Simulation summary

PBEsol, harmonic gives CsCe2N3 in P-3m1 a top-to-bottom frequency ratio of the lowest-lying gap in the PBEsol phonon spectrum (1 when there is no gap) of 1, an E_ZPE from PBEsol phonons of 40.9 meV per atom, a vibrational entropy at 298 K (PBEsol) of 184.2 J/(mol K) and a harmonic lattice specific heat at 298 K computed with the PBEsol functional of 133.2 J/(mol K).